2H-tungsten ditelluride | r2SCAN+rVV10 (remark: without LO-TO splitting) | highest optical phonon frequency at Γ 246 cm⁻¹
AlGaSe5 in I-4, at 1.5 GPa | HSE06 hybrid DFT | calculated bandgap energy 2.36 eV
ordered Hg₀.₇₅Zn₀.₂₅S in Amm2, P = 2 GPa | Stillinger-Weber (force field) | wavenumber of the lowest-lying optical phonon at the Brillouin zone centre (negative if imaginary) 52.60 cm⁻¹
Ba4Zr3O10 in I4/mmm, interstitial Zr | r2SCAN with HSE06 band edges | free-to-bound emission linewidth at 300 K (hole capture in charge state +3) 0.70 eV
(CH3Cl)2(Cl2) in C2/m | rev-vdW-DF2 | E_form -0.25 eV per atom
C14H9IN4O2 in P21 | r2SCAN+rVV10 | electron effective mass along the b axis 8.2 mₑ | electron effective mass at 5° from the normal to the bc plane 22 mₑ
rock-salt lithium fluoride, Schottky defect | r2SCAN meta-GGA | ΔEf in the infinite-separation limit with full formal charges 2.33 eV
gurimite (barium orthovanadate), free holes | HSE06 + SOC | peak τ-scaled power factor σS²/τ at 300 K 12 ×10¹⁰ W/(m K² s) | peak τ-scaled power factor σS²/τ at 600 K 21 ×10¹⁰ W/(m K² s) | peak τ-scaled power factor σS²/τ at 900 K 21 ×10¹⁰ W/(m K² s)
CaYGa₃ in Cmcm | r2SCAN meta-GGA | plasma energy 2.51 eV | Fermi-surface rms average of vF 3.15 ×10⁵ m/s | bulk resistivity × electron mean free path 27.5 ×10⁻¹⁶ Ω m² | lowest plasma frequency ωp 1.61 eV | max. plasma freq. 3.34 eV | ρ × λ (best axis) 17.0 ×10⁻¹⁶ Ω m²
TiAt₂ in P3̄m1 | r2SCAN+rVV10 | exfoliation energy 14.7 meV/Å^2 | energy cost per atom of exfoliating a layer 76 meV/atom | monolayer ionization energy 4.23 eV
ZrRuIrSn in I-4m2 | r2SCAN meta-GGA | V/N 17.0 Å³/atom
amorphous Ti60Al40 oxide | r2SCAN+rVV10 (remark: a learned potential made the glass) | electronic contribution to the dielectric constant 4.47 | ε_static 19.6